According to r2SCAN meta-GGA, HfFeCo2 in P4/mmm has an E_f of -0.16 eV per atom.
At the r2SCAN meta-GGA level, orthorhombic Os₂Re in Cmcm, orthorhombic shows an E_f of -0.09 eV per atom.
At the r2SCAN meta-GGA level, orthorhombic RhGeTe in Pbca, orthorhombic shows an E_f of -0.52 eV per atom.
According to r2SCAN meta-GGA, orthorhombic Rh₆RuCr₅ in Immm, orthorhombic has an E_f of -0.14 eV per atom.
According to r2SCAN+SOC, Zn3AgCu2 in P4/mmm has an E_f of -0.08 eV per atom.
At the r2SCAN meta-GGA level, orthorhombic GaNb₃N in Cmcm, orthorhombic shows an E_f of -0.81 eV per atom.
According to r2SCAN+rVV10, B2S3 in P21/c has an E_f of -0.48 eV per atom. Experimentally, B2S3 (P21/c) has a formation enthalpy of -60.3 kcal/mol (298.15 K, crystalline).
At the PET-MAD-S 1.6 (machine-learned potential) level, monoclinic ordered In₀.₆Al₀.₄P in Cm, monoclinic shows an E_f of -0.51 eV per atom.
According to r2SCAN meta-GGA, monoclinic AlH₇B₂P₂O₁₃ in C2/c, monoclinic has an E_f of -1.98 eV per atom.
According to r2SCAN+rVV10, triclinic C₁₅H₁₀F₃N₅O₂ in P1̄, triclinic has an E_f of -0.21 eV per atom.
According to TM, orthorhombic ordered Ba₀.₅Sr₀.₅Mg₂ in Imm2, orthorhombic (remark: doubtful: it includes the strain energy of another functional's geometry) has an E_f of -0.03 eV per atom.
According to r2SCAN meta-GGA, tetragonal InPdSc₂ in P4/mmm, tetragonal has an E_f of -0.73 eV per atom.